Calculated properties

[r2SCAN+U shifted to the HSE06 gap] V₂CaO₅ in Cmcm, no. 63: refractive index at long wavelengths = 1.87, electronic permittivity = 3.50, refractive index at 589 nm = 1.91, birefringence at long wavelengths = 0.189, birefringence at 589 nm = 0.192, Abbe number = 29
[r2SCAN+U shifted to the HSE06 gap] U₂SrNa₂O₇ in I4/mmm, no. 139: refractive index at long wavelengths = 1.91, electronic permittivity = 3.65, refractive index at 589 nm = 1.95, birefringence at long wavelengths = 0.057, birefringence at 589 nm = 0.057, Abbe number = 31
[r2SCAN shifted to the HSE06 gap] ZrBaGeO₅ in C2/c, no. 15: refractive index at long wavelengths = 1.86, electronic permittivity = 3.47, refractive index at 589 nm = 1.89, birefringence at long wavelengths = 0.072, birefringence at 589 nm = 0.079, Abbe number = 43
[r2SCAN+rVV10 shifted to the HSE06 gap] ordered Rb₀.₈Li₀.₂I in R-3m, no. 166: refractive index at long wavelengths = 1.75, electronic permittivity = 3.07, refractive index at 589 nm = 1.79, birefringence at long wavelengths = 0.007, birefringence at 589 nm = 0.007, Abbe number = 26